Calculated properties

hybrid DFT (HSE06) predicts that Li<sub>3</sub>Ca<sub>2</sub>PtO<sub>6</sub> (space group C2/m) has a magnitude of the largest Pt magnetic moment within atomic spheres of 0.41 μB and a magnitude of the largest O magnetic moment within atomic spheres of 0.10 μB.

hybrid DFT (HSE06) predicts that Am<sub>2</sub>ZrTiO<sub>6</sub> (space group I4/m) has a magnitude of the largest Am magnetic moment within atomic spheres of 6.24 μB and a magnitude of the largest Ti magnetic moment within atomic spheres of 0.14 μB.

hybrid DFT (HSE06) predicts that Cs2InTiCl6 (space group Immm) has a magnitude of the largest Ti magnetic moment within atomic spheres of 0.83 μB.

hybrid DFT (HSE06) predicts that RuLaO₄F (space group No. 12) has a magnitude of the largest Ru magnetic moment within atomic spheres of 0.79 μB and a magnitude of the largest O magnetic moment within atomic spheres of 0.19 μB.

hybrid DFT (HSE06) gives Cs<sub>2</sub>BO<sub>3</sub> (space group P6<sub>3</sub>/mmc) a magnitude of the largest O magnetic moment within atomic spheres of 0.23 μB.

hybrid DFT (HSE06) predicts that BaTi8O16 (space group P-1) has a magnitude of the largest Ti magnetic moment within atomic spheres of 0.59 μB.

hybrid DFT (HSE06) gives SrLaMnFeO<sub>6</sub> (space group Pmma) a magnitude of the largest Fe magnetic moment within atomic spheres of 3.88 μB and a magnitude of the largest Mn magnetic moment within atomic spheres of 2.67 μB.

hybrid DFT (HSE06) predicts that nickel(II) metaphosphate (space group C2/c) has a magnitude of the largest Ni magnetic moment within atomic spheres of 1.76 μB.

hybrid DFT (HSE06) predicts that Fr<sub>2</sub>MoF<sub>5</sub> (space group P4/mmm) has a magnitude of the largest Mo magnetic moment within atomic spheres of 1.72 μB.

hybrid DFT (HSE06) predicts that PdIn<sub>5</sub>S<sub>8</sub> (space group F-43m) has a magnitude of the largest Pd magnetic moment within atomic spheres of 0.52 μB.

hybrid DFT (HSE06) gives Ag(HF2)F3 (space group P-1) a magnitude of the largest Ag magnetic moment within atomic spheres of 0.36 μB.

hybrid DFT (HSE06) predicts that MgV<sub>5</sub>O<sub>10</sub> (space group P1) has a magnitude of the largest V magnetic moment within atomic spheres of 1.49 μB.